Within GGA-PBEsol, NaMo3O9 (#191) is found to have a unit cell volume (13 atoms) of 178.8 Å³ and a volume per atom of 13.75 Å³.
KF (Amm2) was studied in r²SCAN, where its unit cell volume equals 232.5 Å³ and its number of formula units Z equals 4.
NbNi4Al (F-43m) was studied in HSE06, where its unit cell volume (24 atoms) equals 291.1 Å³.
Within HSEsol+SOC, Cd4STe3 (I-42m) is found to have a unit cell volume of 501.5 Å³, a number of atoms in the cell of 16 and a volume per atom of 31.34 Å³.
Within HSE06+D3, NaLi3(NH2)4 (#82) is found to have a unit cell volume of 268.2 Å³ and a number of formula units Z of 2.
Within r2SCAN+rVV10, ScAgGa (P63/mmc) is found to have a unit cell volume of 109.0 Å³ and a number of atoms in the cell of 6.
Within GGA-PBEsol, Ca2BeN2 (I4/mmm) is found to have a unit cell volume (Z = 2) of 142.2 Å³.
ScTaAg8 (#83) was studied in WC, where its unit cell volume equals 169.9 Å³ and its number of formula units Z equals 1.
TmNi2In (#51) was studied in r²SCAN, where its unit cell volume (Z = 2) equals 137.0 Å³ and its volume per atom equals 17.12 Å³.
Within rev-vdW-DF2, Sn2BiSbSe6 (#146) is found to have a unit cell volume (hexagonal axes, Z = 3) of 865.9 Å³ and a volume per atom of 28.86 Å³.
Sc5In4Ge (#123) was studied in r²SCAN, where its unit cell volume (Z = 1) equals 216.5 Å³.
Within PET-MAD-S 1.6 (machine-learned potential), BaRuIrAs2 (#119) is found to have a unit cell volume (10 atoms) of 215.1 Å³.
Within HSE06, Zn2TiSnO6 (R3) is found to have a unit cell volume (hexagonal axes) of 320.8 Å³ and a number of atoms in the cell of 30.
Ga11ZrO18 (#8) was studied in r²SCAN, where its unit cell volume equals 660.0 Å³ and its number of atoms in the cell equals 60.
Within r2SCAN+rVV10, RbNa2TlBr6 (#146) is found to have a unit cell volume (hexagonal axes, Z = 3) of 976.8 Å³.
Ti5Cu8Ga3 (#47) was studied in r²SCAN, where its unit cell volume (16 atoms) equals 217.1 Å³.